DFT results

Formula & Space group & Method & Remark & Result \\
\hline
SrTa$_2$V$_2$O$_{11}$ & Cm & r2SCAN meta-GGA & - & volume of the unit cell 477.1 Å³; number of atoms in the cell 32 \\
La$_2$PtPd$_2$ & Immm & r2SCAN meta-GGA & - & volume of the unit cell (Z = 2) 229.7 Å³ \\
AgZnHgGaS2Se2 & Cm & HSE06 hybrid DFT & - & volume of the unit cell 384.2 Å³; number of atoms in the cell 16 \\
FeZn2 & Cmcm & SevenNet-0 (machine-learned potential) & doubtful: it relaxed to a cell whose proportions differ from the given one's by over 8% & volume of the unit cell 163.4 Å³; number of atoms in the cell 12 \\
Rb2VOF5 & Cmcm & PBE+U & - & volume of the unit cell 676.8 Å³; number of formula units Z 4 \\
BaAlGeF & P4/nmm & PET-OMat-S (machine-learned potential) & - & volume of the unit cell (Z = 2) 182.6 Å³ \\
Na$_2$Mg$_6$O$_7$ & R$\bar{3}$m & r2SCAN meta-GGA & - & volume of the unit cell (hexagonal axes, Z = 3) 504.9 Å³ \\
IrPdGe & P$\bar{6}$2m & SevenNet-l3i5 (machine-learned potential) & - & volume of the unit cell (9 atoms) 138.9 Å³ \\
Sb & Pm-3m & r²SCAN+rVV10 & - & volume of the unit cell 29.00 Å³; number of atoms in the cell 1 \\
La2Ni & P-62m & r2SCAN meta-GGA & - & volume of the unit cell 242.6 Å³; number of formula units Z 3; volume per atom 26.96 Å³ \\
RbLaFe4As4 & P4/mmm & r2SCAN meta-GGA & - & volume of the unit cell (10 atoms) 208.7 Å³ \\
ZrNbCGa & P-3m1 & DFT (PBEsol) & - & volume of the unit cell 122.7 Å³; number of formula units Z 2 \\
ordered InAs$_{0.8}$Sb$_{0.2}$ & R3m & PET-OMAD-S (machine-learned potential) & - & volume of the unit cell (hexagonal axes, 30 atoms) 884.3 Å³ \\
rock salt YSb & Fm$\bar{3}$m & DFT (PBEsol) & - & volume of the unit cell (8 atoms) 229.0 Å³; volume per atom 28.63 Å³ \\
rock salt HfB & Fm$\bar{3}$m & DFT (PBE) & - & volume of the unit cell 112.9 Å³; number of atoms in the cell 8; volume per atom 14.12 Å³ \\
CsRbTl2Bi4O8 & C2 & DFT-LDA & doubtful: it relaxed to a cell whose proportions differ from the given one's by over 8% & volume of the unit cell 663.4 Å³; number of formula units Z 2 \\